{"compound": "tetragonal NaRbSeO4", "space_group": "I-4", "method": "HSE06+BSE", "ground-state direct-exciton binding energy [eV]": 2.901, "lowest dipole-allowed exciton energy [eV]": 4.480, "n_BSE(589 nm)": 1.540}
{"compound": "triclinic C3H6N8", "space_group": "P-1", "system": "biaxial ε∥ = -1%, (001) plane", "method": "HSE06+BSE", "ground-state direct-exciton binding energy [eV]": 1.085, "lowest dipole-allowed exciton energy [eV]": 4.172, "n_BSE(589 nm)": 1.929}
{"compound": "cubic yttrium scandium fluoride YScF6", "space_group": "Fm-3m", "method": "HSE06+BSE", "ground-state direct-exciton binding energy [eV]": 2.997, "lowest dipole-allowed exciton energy [eV]": 7.000, "n_BSE(589 nm)": 1.497}
{"compound": "monoclinic C6H4Br2O2S", "space_group": "Pc", "method": "HSE06+BSE", "ground-state direct-exciton binding energy [eV]": 1.872}